Simulation summary

Au4In4SnSb3 [Amm2] by MACE-MPA-0 (machine-learned potential) -> volume of the conventional unit cell (24 atoms) 625.6 Å³
CuHgCa₂P₂ [No. 187] by GGA-PBEsol -> unit cell volume (Z = 1) 121.5 Å³